## trigonal Ac3Ga5InO14 (space group P321)
r²SCAN results
In 5s orbital occupancy per atom: 0.5
EF-referenced center of mass of the occupied In 5s partial DOS: -4.50 eV
In 5p orbital occupancy per atom: 0.7
EF-referenced center of mass of the occupied In 5p partial DOS: -2.63 eV
Ga 4s orbital occupancy per atom: 0.5
EF-referenced center of mass of the occupied Ga 4s partial DOS: -4.98 eV

## monoclinic Ag7Ni3 (space group C2/m)
N12 results
mean density of states in a window of roughly ±0.2 eV centred on EF: 0.580 states/eV per atom